DFT results

r2SCAN+rVV10 gives C10H20O2Si (P-1) a C45 of 0.4 GPa, a C46 of 0.9 GPa and a C56 of -0.8 GPa.

r²SCAN gives Ba2Pb (Pnma) a C44 of 9.7 GPa, a C55 of 12.3 GPa and a C66 of 16.7 GPa.

r²SCAN predicts that WCoP2 (P63/mmc) has a C11 of 373 GPa, a C12 of 144 GPa, a C13 of 151 GPa, a C33 of 434 GPa and a C44 of 166 GPa.

r²SCAN gives Ta2O3(SO3)2 (P21/c) a C11 of 122 GPa, a C12 of 51.6 GPa, a C13 of 52.9 GPa, a C22 of 98.9 GPa, a C23 of 57.3 GPa and a C33 of 114 GPa.